DFT results

| formula | space group | method | result |
|---|---|---|---|
| hexagonal Br3 F5 Pu3 | P-62m | r2SCAN+rVV10 | cell volume (Z = 1) 267.4 Å³; volume per atom 24.31 Å³ |
| RbHg4Bi3 | P4/mmm | DFT (LDA) | cell volume (Z = 1) 245.6 Å³ |